Simulation summary

DFT (PBE) predicts that rhombohedral Ga7AsSb6 (R3m, No. 160) has a conventional cell volume (hexagonal axes) of 1222 Å³ and a number of atoms in the cell of 42.

SCAN+rVV10 gives cubic NbGaO4 (F-43m, No. 216) a cell volume of 596.3 Å³ and a number of atoms in the cell of 24.

DFT-LDA gives Co4InTl (P-6m2) a unit cell volume of 79.68 Å³ and a number of formula units Z of 1.

r²SCAN+rVV10 predicts that triclinic C8H9N3O (P-1, No. 2) has a cell volume V of 376.7 Å³, a number of formula units Z of 2 and a volume per atom of 8.970 Å³.

r²SCAN+D3 predicts that C15 Co2Nb (Fd-3m, No. 227) has a volume of the conventional unit cell (Z = 8) of 307.0 Å³.

DFT (PBE) gives tetragonal CuNiCo (I4mm, No. 107) a unit cell volume (Z = 2) of 67.52 Å³.

DFT (r2SCAN) gives monoclinic Mg3Mo2O10H2 (P21/c, No. 14) a volume of the unit cell (Z = 2) of 419.6 Å³.

DFT (r2SCAN) predicts that cubic Tl2YLi (Fm-3m, No. 225) has a conventional cell volume of 388.3 Å³ and a number of atoms in the cell of 16.